NiO6Sc2Ti (R3, rhombohedral) by r2SCAN+U → largest atomic moment 1.69 μB, magnetisation 0.00 T, lead of parallel spins over the best other order -1 meV per magnetic atom